DFT results

Task: estimate the r²SCAN result for SrRh5Sb3 (No. 63).
Answer: ε_2 at 3 eV excluding the intraband (Drude) term 9.9 and ε_2 at 5 eV excluding the intraband (Drude) term 6.0

Task: estimate the r²SCAN+rVV10 result for NaAuSnTe2 (No. 13).
Answer: ε_2 at 0.5 eV excluding the intraband (Drude) term 12, ε_2 at 0.75 eV excluding the intraband (Drude) term 5.7, ε_2 at 1 eV excluding the intraband (Drude) term 4.1, ε_2 at 1.25 eV excluding the intraband (Drude) term 4.3, ε_2 at 1.5 eV excluding the intraband (Drude) term 6.2 and ε_2 at 2 eV excluding the intraband (Drude) term 10

Q: What does r²SCAN give for ScTi2Ni2 (P4/mbm)?
A: The ε_2 at 0.5 eV excluding the intraband (Drude) term is 76, the ε_2 at 0.75 eV excluding the intraband (Drude) term is 56, the ε_2 at 1 eV excluding the intraband (Drude) term is 47, the ε_2 at 1.25 eV excluding the intraband (Drude) term is 41, the ε_2 at 1.5 eV excluding the intraband (Drude) term is 30 and the ε_2 at 2 eV excluding the intraband (Drude) term is 17.

Q: What does r²SCAN+rVV10 give for AsTe (No. 2)?
A: The ε_2 at 0.5 eV excluding the intraband (Drude) term is 3.8, the ε_2 at 0.75 eV excluding the intraband (Drude) term is 3.7, the ε_2 at 1 eV excluding the intraband (Drude) term is 4.9, the ε_2 at 1.25 eV excluding the intraband (Drude) term is 7.1, the ε_2 at 1.5 eV excluding the intraband (Drude) term is 9.6 and the ε_2 at 2 eV excluding the intraband (Drude) term is 15.

Task: estimate the r²SCAN result for CaPd2Ga (No. 166).
Answer: ε_2 at 0.5 eV excluding the intraband (Drude) term 16, ε_2 at 0.75 eV excluding the intraband (Drude) term 5.6, ε_2 at 1 eV excluding the intraband (Drude) term 3.3, ε_2 at 1.25 eV excluding the intraband (Drude) term 2.6, ε_2 at 1.5 eV excluding the intraband (Drude) term 2.4 and ε_2 at 2 eV excluding the intraband (Drude) term 4.6

Q: What does r²SCAN give for HfPd2 (I4/mmm)?
A: The ε_2 at 0.5 eV excluding the intraband (Drude) term is 27, the ε_2 at 0.75 eV excluding the intraband (Drude) term is 29, the ε_2 at 1 eV excluding the intraband (Drude) term is 26, the ε_2 at 1.25 eV excluding the intraband (Drude) term is 13, the ε_2 at 1.5 eV excluding the intraband (Drude) term is 8.7 and the ε_2 at 2 eV excluding the intraband (Drude) term is 8.8.

Task: estimate the r²SCAN result for Ba2Pt4InGe3 (No. 115).
Answer: ε_2 at 3 eV excluding the intraband (Drude) term 7.0 and ε_2 at 5 eV excluding the intraband (Drude) term 6.8

Q: What does r²SCAN give for Y3Ir2PdIn3 (No. 189)?
A: The ε_2 at 3 eV excluding the intraband (Drude) term is 14 and the ε_2 at 5 eV excluding the intraband (Drude) term is 6.7.